Computed values

compound, symmetry, functional, "conventional cell volume (hexagonal axes, 240 atoms) [Å³]", volume per atom [Å³]
BiSc7In24S48, R3, r2SCANh, 5299, 22.08